Simulation summary

SrMg4In (Pmma, #51) by r²SCAN → unit cell volume 329.6 Å³, number of formula units Z 2, volume per atom 27.47 Å³
AlB2-type MgB2 by GGA-PBEsol → unit cell volume (3 atoms) 28.42 Å³
ZnAl2S4 (R3m, #160) by revPBE+D3(BJ) → cell volume (hexagonal axes) 790.5 Å³, number of formula units Z 6
Li2SrTaNbO7 (Cmcm, #63) by GGA-PBEsol → cell volume V 563.5 Å³, number of atoms in the cell 48
In2Ga4Al (Cmmm, #65) by r²SCAN → cell volume (14 atoms) 281.5 Å³, volume per atom 20.11 Å³
LuRuCdH6 (R3m, #160) by GGA-PBEsol → volume of the conventional unit cell (hexagonal axes) 236.2 Å³, number of atoms in the cell 27, volume per atom 8.750 Å³
Ti7Tl2B12 (P-6m2, #187) by r²SCAN → conventional cell volume (21 atoms) 217.3 Å³
Ir2BiO6 (P-31m, #162) by r²SCAN (remark: not the ground state) → unit cell volume 115.4 Å³, number of atoms in the cell 9, volume per atom 12.82 Å³
Ba2MgSe2Cl2 (I4/mmm) by GGA-PBEsol → unit cell volume (14 atoms) 414.1 Å³, volume per atom 29.58 Å³
Ga2AlAs2Sb (P3m1, #156) by PET-OMAD-S (machine-learned potential) → cell volume V (Z = 2) 296.6 Å³
Tl3Bi2TiTe6 (C2/m) by r²SCAN+rVV10 → cell volume V 792.5 Å³, number of formula units Z 2, volume per atom 33.02 Å³
Na2La2(CN2)3(N3)2 (C2/m, #12) by r²SCAN → unit cell volume (38 atoms) 567.3 Å³
Y2Mg3Ga4 (Cmce, #64) by r²SCAN → unit-cell volume (36 atoms) 751.3 Å³
CdZnGe2Sb4 (I-4, #82) by GGA-PBEsol → cell volume V 472.1 Å³, number of formula units Z 2
NbCo2Al3 (P4/mmm, #123) by r²SCAN → unit cell volume 77.88 Å³, number of atoms in the cell 6
LaYNb2O8 (I-4, #82) by HSE → unit cell volume 316.8 Å³, number of formula units Z 2
PbCdSTe (Cm, #8) by vdW-DF3-opt2 → cell volume V 432.2 Å³, number of formula units Z 4
3R-AgGaO2 by optB88-vdW → unit cell volume (hexagonal axes, 12 atoms) 150.8 Å³
Y2Mn3FeSi4 (P-4m2, #115) by SevenNet-l3i5 (machine-learned potential) → unit cell volume 155.9 Å³, number of atoms in the cell 10
AuCu2Sn (Pmmn, #59) by GGA-PBE → unit cell volume 131.2 Å³, number of formula units Z 2
Sr2ZrSnO6 (Amm2, #38) by GGA-PBEsol → unit-cell volume 275.2 Å³, number of formula units Z 2, volume per atom 13.76 Å³
Zn6SeTe5 (P3m1, #156) by Stillinger-Weber (force field) → volume of the unit cell 328.6 Å³, number of formula units Z 1
Tl2CdBr2Cl2 (Ama2, #40) by r²SCAN+rVV10 → cell volume 872.8 Å³, number of atoms in the cell 28, volume per atom 31.17 Å³
Al2H5F (C2) by PET-OMAD-S (machine-learned potential) → volume of the conventional unit cell 141.1 Å³, number of atoms in the cell 16